1. RuCoNi [P2₁/m]: CHGNet 0.3.0 (machine-learned potential) conventional cell volume (6 atoms) 71.75 Å³
2. Ca₃CrGaO₆ [R3̄c]: PBE+U cell volume (hexagonal axes, 66 atoms) 796.0 Å³, volume per atom 12.06 Å³
3. HgZnSe₂ [P3m1]: DFT (PBEsol) volume of the unit cell 101.9 Å³, number of formula units Z 1, volume per atom 25.49 Å³
4. zinc-blende AlAs [F-43m]: PBE+D3 cell volume V 185.0 Å³, number of formula units Z 4
5. cubic perovskite potassium manganese trifluoride: DFT (r2SCAN) volume of the unit cell 72.80 Å³, number of atoms in the cell 5
6. titanium(IV) sulfide [R3̄m]: HSE06+D3 volume of the unit cell (hexagonal axes) 177.4 Å³, number of atoms in the cell 9, volume per atom 19.71 Å³
7. Al5GaP3As3 [Cm]: GFN1-xTB (tight binding) volume of the unit cell 519.7 Å³, number of formula units Z 2, volume per atom 21.66 Å³
8. NaAlS₂ [R3̄m]: r2SCANh conventional cell volume (hexagonal axes) 213.7 Å³, number of formula units Z 3
9. CaCu₃ [R3̄m]: PET-MAD-S 1.6 (machine-learned potential) unit-cell volume (hexagonal axes) 215.2 Å³, number of formula units Z 3
10. InAlSe3 [Cc]: DFT-LDA unit-cell volume 514.1 Å³, number of atoms in the cell 20
11. ZnAg₇ [Fm3̄m]: BEEF-vdW conventional cell volume (32 atoms) 582.7 Å³
12. Gd₂PdP₂ [P6₃/mmc]: DFT (r2SCAN) cell volume V 210.8 Å³, number of atoms in the cell 10, volume per atom 21.08 Å³
13. PbHgBr2I2 [C2/m]: vdW-DF3-opt2 unit cell volume (12 atoms) 429.3 Å³
14. orthorhombic yttrium orthoaluminate: DFT (r2SCAN) cell volume 203.6 Å³, number of formula units Z 4
15. Tl2HfZrS4Cl2 [Pm]: HISS cell volume (10 atoms) 269.5 Å³, volume per atom 26.95 Å³
16. Ag₂CdGeTe₃S [P1]: PET-OMat-S (machine-learned potential) unit-cell volume (Z = 1) 244.9 Å³
17. SnWO₅ [Pmn2₁]: RPBE volume of the unit cell 211.1 Å³, number of formula units Z 2, volume per atom 15.08 Å³
18. Sc₆Cu₂Ge [Immm]: DFT (r2SCAN) cell volume V 727.6 Å³, number of formula units Z 4
19. KNaLiAs [P3̄m1]: DFT (r2SCAN) unit cell volume (Z = 2) 202.9 Å³
20. SrAg₂GeO₄ [I222]: DFT (PBEsol) conventional cell volume 231.1 Å³, number of atoms in the cell 16
21. ordered K₀.₄Na₀.₆F [I4/mmm]: PET-MAD-S 1.6 (machine-learned potential) unit cell volume (20 atoms) 304.5 Å³, volume per atom 15.23 Å³
22. Y₂SiSe [I4₁/amd]: MACE-MPA-0 (machine-learned potential) unit cell volume 397.3 Å³, number of formula units Z 4
23. PbTh(PO₄)₂ [I4̄m2]: DFT (r2SCAN) unit cell volume 327.8 Å³, number of atoms in the cell 24
24. rock-salt zirconium mononitride [Fm3̄m]: vdW-DF-cx unit cell volume (Z = 4) 95.70 Å³
25. Hf3WN6 [Pcca]: DFT (r2SCAN) conventional cell volume 976.8 Å³, number of formula units Z 8, volume per atom 12.21 Å³
26. LaYPd₂ [Amm2]: SevenNet-0 (machine-learned potential) unit cell volume (Z = 2) 193.5 Å³
27. Zr2Ir [I4/mcm]: GAM unit cell volume (Z = 4) 244.9 Å³
28. TbIrSi₃ [I4mm]: SevenNet-0 (machine-learned potential) conventional cell volume (Z = 2) 173.4 Å³
29. PuB2C [R-3m]: SOGGA cell volume V (hexagonal axes) 384.0 Å³, number of atoms in the cell 36
30. BaSrTiSnO₆ [P4mm]: DFT (PBEsol) cell volume 130.1 Å³, number of atoms in the cell 10
31. CaPbF₄ [P4/mmm]: r2SCAN+SOC unit cell volume (6 atoms) 91.82 Å³, volume per atom 15.30 Å³
32. CdSn2As2 [R-3m]: PET-OMAD-S (machine-learned potential) cell volume (hexagonal axes) 360.0 Å³, number of atoms in the cell 15